DFT results

Within DD-RSH-CAM with spin-orbit coupling, K3Ag3As2 in R-3m is found to have a theoretical DD-RSH-CAM minimum direct gap minus fundamental gap of 0.00 eV.
Within r2SCAN+rVV10, Mn$_{2}$TaTe$_{6}$ in C2/m, No. 12 is found to have an orbital-resolved DOS at E$_{F}$ for Mn 3d (eV⁻¹ per Mn atom) of 0.24, an orbital-resolved DOS at E$_{F}$ for Ta 5d (eV⁻¹ per Ta atom) of 0.63, an orbital-resolved DOS at E$_{F}$ for Te 5s (eV⁻¹ per Te atom) of 0.009 and an orbital-resolved DOS at E$_{F}$ for Te 5p (eV⁻¹ per Te atom) of 0.37.